DFT results

Crystal, Space group, Method, Result
fcc Ir, -, RPBE, unit-cell volume (4 atoms) 58.53 Å³
SnGeO4, Pmmm, DFT-PBE, cell volume V 135.2 Å³; number of formula units Z 2; volume per atom 11.26 Å³
silver iridium fluoride AgIrF6, R-3, r2SCAN+rVV10, "volume of the unit cell (hexagonal axes, Z = 3) 327.1 Å³"
Mg2Cd3ZnSe6, C222, DFT-PBEsol, volume of the conventional unit cell 634.1 Å³; number of atoms in the cell 24
Zr-V-Fe compound Zr2V3Fe, P6_3/mmc, DFT (r2SCAN), conventional cell volume 195.0 Å³; number of atoms in the cell 12
WC-type MoP, -, DFT-PBE, cell volume 29.02 Å³; number of atoms in the cell 2
palladium tin antimonide Pd6SnSb2, P-62m, r2SCAN+SOC, unit-cell volume 154.7 Å³; number of formula units Z 1
TiPdSi, Pnma, DFT (r2SCAN), unit cell volume 176.4 Å³; number of formula units Z 4
Na-Mg-La compound NaMgLa2, Pmm2, MS0, unit cell volume 128.7 Å³; number of atoms in the cell 4; volume per atom 32.17 Å³
GaAlNP, Pmn2_1, DFT (LDA), cell volume 118.8 Å³; number of formula units Z 2
magnesium manganese telluride MgMn2Te3, P4/nmm, r2SCAN+rVV10, unit cell volume (12 atoms) 360.7 Å³
Zn4Mg4S7Se, P3m1, r2SCAN+SOC, unit cell volume 344.0 Å³; number of formula units Z 1